DFT results

## YSc2GaN4 (I-4m2)
PBE results
unit cell volume (Z = 2): 193.5 Å³
volume per atom: 12.10 Å³

## As4Se2S3 (C2/c, no. 15)
r2SCAN+D3(BJ) results
unit cell volume: 920.4 Å³
number of formula units Z: 4

## CeNi (Cmcm)
PBEsol results
unit cell volume (Z = 4): 152.6 Å³
volume per atom: 19.07 Å³

## W2AlGaS8 (Cm, no. 8)
vdW-DF3-opt2 results
unit cell volume: 442.8 Å³
number of formula units Z: 2

## Hf3C2O (P-3m1, no. 164)
HSE12s+SOC results
unit cell volume (Z = 1): 73.85 Å³
volume per atom: 12.31 Å³

## HfTa2Si2C5 (R3m, no. 160)
optPBE-vdW results
unit cell volume (hexagonal axes, 30 atoms): 398.0 Å³

## calcium bismuthide (Ca3Bi2) (R-3c, no. 167)
PBEsol results
unit cell volume (hexagonal axes, 30 atoms): 1135 Å³

## CoNiSi2 (Pmc21, no. 26)
PET-OMat-S (machine-learned potential) results
unit cell volume (Z = 2): 95.34 Å³

## rock salt scandium monosulfide
SCAN results
unit cell volume (8 atoms): 141.3 Å³

## KLiO2 (P4/nmm)
r2SCAN results
unit cell volume (8 atoms): 102.6 Å³

## RuAl2Si (Cmcm, no. 63)
r2SCAN results
unit cell volume (16 atoms): 232.2 Å³

## Cu3HfTa3O12 (R-3, no. 148)
r2SCAN results
unit cell volume (hexagonal axes, Z = 3): 656.6 Å³
volume per atom: 11.52 Å³

## β-MoNi4
PBEsol results
unit cell volume (Z = 2): 112.1 Å³
volume per atom: 11.21 Å³

## Sr3H3I2Br (Pmm2)
r2SCAN+rVV10 results
unit cell volume: 436.3 Å³
number of atoms in the cell: 18
volume per atom: 24.24 Å³

## lithium trivanadate (LiV3O8) (P21/m, no. 11)
LDA results
unit cell volume: 254.6 Å³
number of formula units Z: 2

## WSeTe (P3m1, no. 156)
rev-vdW-DF2 results
unit cell volume: 276.9 Å³
number of atoms in the cell: 12

## MgZn2O3 (P63mc, no. 186)
PBEsol results
unit cell volume: 143.3 Å³
number of atoms in the cell: 12

## PbSnS2 (P3m1, no. 156)
rev-vdW-DF2 results
unit cell volume (4 atoms): 126.2 Å³

## O1-nickel dioxide (P-3m1, no. 164)
r2SCAN+U results
unit cell volume: 30.81 Å³
number of formula units Z: 1

## SrPd2H3 (I4/mmm)
PBEsol results
unit cell volume: 138.6 Å³
number of atoms in the cell: 12
volume per atom: 11.55 Å³

## Bi2InAlSe6 (R3m, no. 160)
optB86b-vdW results
unit cell volume (hexagonal axes, 30 atoms): 787.8 Å³

## TaVWC2 (R3m, no. 160)
PET-OMAD-S (machine-learned potential) results
unit cell volume (hexagonal axes): 169.0 Å³
number of formula units Z: 3
volume per atom: 11.27 Å³

## Pd2Ag4Au5 (C2/m, no. 12)
r2SCAN results
unit cell volume (22 atoms): 381.7 Å³

## Al3PAs2 (I4/mmm, no. 139)
MACE-MPA-0 (machine-learned potential) results
unit cell volume: 211.6 Å³
number of formula units Z: 2

## AlInN2 (P-6m2)
PBE+D3(BJ) results
unit cell volume: 69.55 Å³
number of formula units Z: 1

## Cd6STeSe4 (C2/m, no. 12)
PBEsol results
unit cell volume: 545.4 Å³
number of formula units Z: 2

## Pd5Zn3 (Pbam)
r2SCAN results
unit cell volume: 227.8 Å³
number of atoms in the cell: 16
volume per atom: 14.24 Å³

## Cu2ZnPbS4 (I-4, no. 82)
PBEsol results
unit cell volume: 322.7 Å³
number of atoms in the cell: 16
volume per atom: 20.17 Å³

## LuZn3Hf3F21 (C2/c, no. 15)
r2SCAN results
unit cell volume: 1837 Å³
number of formula units Z: 4

## Hf3Se2 (I4/mmm, no. 139)
rVV10 results
unit cell volume (10 atoms): 219.9 Å³
volume per atom: 21.99 Å³

## In3Ga2P3Sb2 (Imm2, no. 44)
PBEsol results
unit cell volume: 530.1 Å³
number of formula units Z: 2

## NbV3Rh12 (Im-3m, no. 229)
PET-MAD-S 1.6 (machine-learned potential) results
unit cell volume: 438.1 Å³
number of atoms in the cell: 32